Simulation summary

We ran DFT (PBEsol) on Zn2MgS3 [I-4m2, no. 119] and found that its conventional cell volume is 243.7 Å³ and its number of atoms in the cell is 12. We ran DFT (PBEsol) on Cr4CN3 [Cmmm, no. 65] (remark: not the ground state) and found that its conventional cell volume is 132.8 Å³, its number of formula units Z is 2 and its volume per atom is 8.298 Å³. We ran PET-MAD-S 1.6 (machine-learned potential) on Li6SrF8 [R-3, no. 148] and found that its conventional cell volume (hexagonal axes, 45 atoms) is 472.0 Å³. We ran SG4 on CaPdRhP2 [I-4m2] and found that its conventional cell volume is 156.5 Å³ and its number of formula units Z is 2. When USrBa2O6 [R-3, no. 148] is calculated with r2SCAN meta-GGA, the conventional cell volume (hexagonal axes) is 523.1 Å³ and the number of formula units Z is 3. When Lu2Sc2SiBiTe2 [Cmmm, no. 65] is calculated with r2SCAN meta-GGA, the conventional cell volume (Z = 2) is 413.0 Å³ and the volume per atom is 25.81 Å³. When CrCoRbF6 [F-43m, no. 216] is calculated with r2SCAN meta-GGA, the conventional cell volume (Z = 4) is 503.6 Å³. When Rb2TeSe2 [Cmc21, no. 36] is calculated with SG4, the conventional cell volume is 668.9 Å³, the number of atoms in the cell is 20 and the volume per atom is 33.45 Å³.